AlIn2N4Sc (#8); AM05; unit cell volume: 221.0 Å³; number of atoms in the cell: 16
AlBiS3 (#11); PET-OMat-S (machine-learned potential); volume of the conventional unit cell (10 atoms): 240.4 Å³
AlGa2N4Y (#119); PBE; unit-cell volume (16 atoms): 177.1 Å³
Cs3NaS (#221); r²SCAN; unit cell volume (5 atoms): 325.4 Å³
Br5CsIn4 (#87); r²SCAN; cell volume: 784.2 Å³; number of atoms in the cell: 20
potassium metagallate (#33); MACE-MPA-0+D3(BJ) (machine-learned potential); unit cell volume: 249.6 Å³; number of atoms in the cell: 16; volume per atom: 15.60 Å³
CsCuSSe2Th (#63); r²SCAN; unit-cell volume: 710.9 Å³; number of formula units Z: 4
C3SiTiW (#156); PBEsol; unit cell volume: 71.68 Å³; number of formula units Z: 1; volume per atom: 11.95 Å³